First-principles data

La21Mn8C12Bi7 [Fm-3m], (100) surface, ending in La5Bi5 over 2 C and, on the other side, ending in 2 C over 4 La / r²SCAN / γ_avg: 0.82 J m-2 / half the trace of the mean surface stress tensor (tensile positive): 1.0 N/m
L21 SnTiCo2, (111) face, top layer Ti, then Co and, on the other side, top layer Co, then Sn / r²SCAN / γ_avg: 2.39 J m-2 / half the trace of the mean surface stress tensor (tensile positive): 0.4 N/m